First-principles data

compound & symmetry & case & functional & result \\
\hline
tetragonal AlMoRu & I4mm & - & PBEsol & orientation-averaged ρλ product 11.79 10⁻¹⁶ Ω m²; ab-plane ρ × λ 11.74 10⁻¹⁶ Ω m²; ρλ along the c-axis 11.91 10⁻¹⁶ Ω m²; νH 0.272; vL (polycrystal) 6.710 km s⁻¹; polycrystalline transverse sound velocity 3.756 km s⁻¹ \\
tetragonal IrMoNiZn & I-4m2 & in the TaIrNiZn lattice & r2SCAN & orientation-averaged ρλ product 23.32 10⁻¹⁶ Ω m²; ab-plane ρ × λ 19.97 10⁻¹⁶ Ω m² \\
tetragonal MgRu2Ti & P4/mmm & - & PBEsol & orientation-averaged ρλ product 6.969 10⁻¹⁶ Ω m²; ab-plane ρ × λ 7.558 10⁻¹⁶ Ω m²; ρλ along the c-axis 6.030 10⁻¹⁶ Ω m²; νH 0.295; vL (polycrystal) 5.822 km s⁻¹; polycrystalline transverse sound velocity 3.137 km s⁻¹ \\
tetragonal MgRu2W & P4/mmm & - & PBEsol & orientation-averaged ρλ product 16.88 10⁻¹⁶ Ω m²; ab-plane ρ × λ 12.89 10⁻¹⁶ Ω m²; ρλ along the c-axis 44.41 10⁻¹⁶ Ω m²; νH 0.270; vL (polycrystal) 5.315 km s⁻¹; polycrystalline transverse sound velocity 2.984 km s⁻¹ \\